Computed values

Cd3HgSe4 (Pm-3m, #221); vdW-DF-cx; cell volume V 185.3 Å³; number of formula units Z 1